Calculated properties

CGe₄Si (space group P3m1, No. 156), [11̄00] axis strained uniaxially by +2.25%
functional: GFN1-xTB (tight binding)
softest optical mode frequency at q = 0 (negative if unstable): 48.64 1/cm

V₀.₇₅Ge₀.₂₅O₂ (space group Pmma, No. 51), random mixed crystal
functional: HSE06
calculated Eg: 1.79 eV